r2SCAN run on GaCu3Ba [Imma] finished: abs(CQ) for Ga = 21.7 MHz, highest ν_NQR(Ga) = 11.5 MHz
r2SCAN run on Ti2HfSe [Cmcm] finished: abs(CQ) for Ti = 14.7 MHz, highest ν_NQR(Ti) = 3.15 MHz, principal EFG component Vzz at the Se site = 2.95 ×10²¹ V/m², (Vxx − Vyy)/Vzz at the Se site = 0.98
r²SCAN+U run on PuNaCs2F6 [Fm-3m] finished: abs(CQ) for Na = 0.285 MHz, highest ν_NQR(Na) = 0.142 MHz, principal EFG component Vzz at the F site = 1.51 ×10²¹ V/m², (Vxx − Vyy)/Vzz at the F site = 0.05
r²SCAN+rVV10 run on KRbSiSeS2 [C2/m] finished: abs(CQ) for K = 1.84 MHz, highest ν_NQR(K) = 0.922 MHz, principal EFG component Vzz at the Si site = -3.34 ×10²¹ V/m², (Vxx − Vyy)/Vzz at the Si site = 0.75, principal EFG component Vzz at the Se site = 29.9 ×10²¹ V/m², (Vxx − Vyy)/Vzz at the Se site = 0.14
r²SCAN+rVV10 run on Np2MnCs2S6 [C2/m] finished: abs(CQ) for Mn = 8.90 MHz, highest ν_NQR(Mn) = 2.53 MHz
r2SCAN run on AlGa6In [Amm2] finished: abs(CQ) for Al = 1.51 MHz, highest ν_NQR(Al) = 0.451 MHz
r2SCAN run on Sn2Al2Au6Ba [P-1] finished: abs(CQ) for Al = 12.5 MHz, highest ν_NQR(Al) = 3.53 MHz, principal EFG component Vzz at the Sn site = -10.8 ×10²¹ V/m², (Vxx − Vyy)/Vzz at the Sn site = 0.60
r2SCAN run on CoNb [Pnma] finished: abs(CQ) for Co = 39.4 MHz, highest ν_NQR(Co) = 8.31 MHz
r2SCAN run on Rb2Cu2US4 [C2/m] finished: abs(CQ) for Cu = 6.64 MHz, highest ν_NQR(Cu) = 3.43 MHz